* AuAsSe in P1, no. 1: DFT (r2SCAN) unscreened Drude ħω_p 4.70 eV, minimum unscreened ħω_p over polarizations 1.46 eV, lowest plasmon energy ħω_pl 16.74 eV, solar-weighted absorptance of an optically thick sample 50 %, spectral width of the hyperbolic regime 1.69 eV